DFT results

Task: estimate the DFT-r2SCAN result for YCoSi2 (P21/m).
Answer: energy above hull 0.0 meV/atom, cohesive energy 5.30 eV/atom, states at Fermi level 0.37 per eV per atom, unenhanced Sommerfeld coefficient 3.44 mJ/(mol K²) and density 5.25 g/cm³

Q: What does DFT-r2SCAN give for NbFeRu2 (P4/mmm)?
A: The energy above hull is 31 meV/atom, the cohesive energy is 6.12 eV/atom, the states at Fermi level is 0.37 per eV per atom, the unenhanced Sommerfeld coefficient is 3.48 mJ/(mol K²) and the density is 9.98 g/cm³.